Ga<sub>5</sub>AlRu<sub>2</sub>Mn<sub>4</sub> [I4mm, tetragonal] / DFT (r2SCAN) (remark: not the ground state) / density: 7.818 g/cm³ / mean distance to the nearest neighbour: 2.610 Å / lattice constant a: 4.275 Å / lattice constant c: 18.54 Å / mean distance from Al to its 8 nearest neighbours: 2.622 Å / mean distance from Ga to its 8 nearest neighbours: 2.642 Å
SnAu<sub>2</sub>O<sub>4</sub> [P1, triclinic] / r2SCAN+rVV10 / density: 9.81 g/cm³ / energy above competing phases: 92 meV/atom / cohesive energy: 4.04 eV/atom / states at Fermi level: 0.17 per eV per atom